First-principles data

At the r²SCAN level, CaZn2As2 in No. 164 shows a VBM shift per unit temperature at 300 K excluding lattice expansion of 0.00 meV/K, a fixed-lattice zero-point renormalisation of the valence band edge of 10 meV and a VBM renormalization at 300 K without thermal expansion of 10 meV.
At the r²SCAN level, wurtzite-stannite Cu2CdGeS4 shows a CBM shift per unit temperature at 300 K excluding lattice expansion of -0.16 meV/K, a fixed-lattice zero-point renormalisation of the conduction band edge of -38 meV and a CB edge energy shift ΔEc at 300 K excluding lattice expansion of -69 meV.
At the r²SCAN level, Sr(SCN)2 in C2/c shows a VBM shift per unit temperature at 300 K excluding lattice expansion of 0.83 meV/K, a fixed-lattice zero-point renormalisation of the valence band edge of 183 meV and a VBM renormalization at 300 K without thermal expansion of 365 meV.
At the r²SCAN level, monoclinic ZrO2 in P21/c shows a CBM shift per unit temperature at 300 K excluding lattice expansion of -0.12 meV/K, a fixed-lattice zero-point renormalisation of the conduction band edge of -219 meV and a CB edge energy shift ΔEc at 300 K excluding lattice expansion of -229 meV.
At the r²SCAN level, RbBiO2 in C2/c shows a VBM shift per unit temperature at 300 K excluding lattice expansion of 0.31 meV/K, a fixed-lattice zero-point renormalisation of the valence band edge of 173 meV and a VBM renormalization at 300 K without thermal expansion of 225 meV.